## rhombohedral TlV(SO4)2 in R-3
r2SCAN+U results
Bader volume averaged over Tl sites: 30.7 Å^3
Bader volume averaged over V sites: 8.0 Å^3
Bader volume averaged over S sites: 3.5 Å^3
Bader volume averaged over O sites: 15.0 Å^3

## orthorhombic Cr4Ni in Fmmm
r2SCAN results
Bader volume averaged over Cr sites: 12.4 Å^3
Bader volume averaged over Ni sites: 12.8 Å^3